DFT results

| formula | symmetry | functional | result |
|---|---|---|---|
| C<sub>9</sub>H<sub>12</sub>O<sub>8</sub>Zn | P-1 | r2SCAN+rVV10 | gap slope with pressure -153 meV/GPa; calculated gap slope with log volume 2.95 eV; calculated least direct gap slope with log volume 2.72 eV; hydrostatic bulk modulus 19.3 GPa |
| YScN2 | P4/mmm | r2SCAN | gap slope with pressure -9.6 meV/GPa; calculated gap slope with log volume 1.79 eV; calculated least direct gap slope with log volume 1.79 eV; hydrostatic bulk modulus 186 GPa |
| K2CoCr4O14·2H2O | P-1 | r2SCAN+U | gap slope with pressure -40.1 meV/GPa; calculated gap slope with log volume 1.03 eV; calculated least direct gap slope with log volume 0.96 eV; log moment slope with log volume -0.04; hydrostatic bulk modulus 25.6 GPa |
| ZrSnSeS3 | Pmn21 | r2SCAN+rVV10 | gap slope with pressure -103 meV/GPa; calculated gap slope with log volume 2.66 eV; calculated least direct gap slope with log volume 3.12 eV; hydrostatic bulk modulus 25.9 GPa |
| CaVF<sub>6</sub> | P-1 | r2SCAN+U | gap slope with pressure 1.8 meV/GPa; calculated gap slope with log volume -0.01 eV; calculated least direct gap slope with log volume -0.49 eV; log moment slope with log volume -0.01; hydrostatic bulk modulus 5.0 GPa |
| Sr<sub>2</sub>TiVO<sub>6</sub> | C2/m | r2SCAN+U | gap slope with pressure -11.6 meV/GPa; calculated gap slope with log volume 2.20 eV; calculated least direct gap slope with log volume 1.26 eV; log moment slope with log volume 0.54; hydrostatic bulk modulus 189 GPa |
| NaP<sub>15</sub> | P-1 | r2SCAN+rVV10 | gap slope with pressure -138 meV/GPa; calculated gap slope with log volume 2.67 eV; calculated least direct gap slope with log volume 2.03 eV; hydrostatic bulk modulus 19.4 GPa |
| CaB9N | R-3m | r2SCAN | gap slope with pressure -7.4 meV/GPa; calculated gap slope with log volume 1.56 eV; calculated least direct gap slope with log volume 1.56 eV; hydrostatic bulk modulus 212 GPa |
| C<sub>2</sub>H<sub>16</sub>N<sub>2</sub>Na<sub>4</sub>O<sub>16</sub>P<sub>4</sub>Zn | P-1 | r2SCAN+rVV10 | gap slope with pressure 120 meV/GPa; calculated gap slope with log volume -5.64 eV; calculated least direct gap slope with log volume -5.64 eV; hydrostatic bulk modulus 46.9 GPa |
| C<sub>6</sub>H<sub>13</sub>Cl<sub>2</sub>NO | P-1 | r2SCAN+rVV10 | gap slope with pressure 41.7 meV/GPa; calculated gap slope with log volume -0.53 eV; calculated least direct gap slope with log volume -0.15 eV; hydrostatic bulk modulus 12.8 GPa |
| C<sub>6</sub>H<sub>12</sub>Ga<sub>4</sub>O<sub>18</sub>P<sub>6</sub> | P-1 | r2SCAN+rVV10 | gap slope with pressure 51.8 meV/GPa; calculated gap slope with log volume -1.95 eV; calculated least direct gap slope with log volume -1.07 eV; hydrostatic bulk modulus 37.7 GPa |
| BiInWO<sub>6</sub> | P-31c | r2SCAN | gap slope with pressure -39.9 meV/GPa; calculated gap slope with log volume 5.12 eV; calculated least direct gap slope with log volume 5.21 eV; hydrostatic bulk modulus 128 GPa |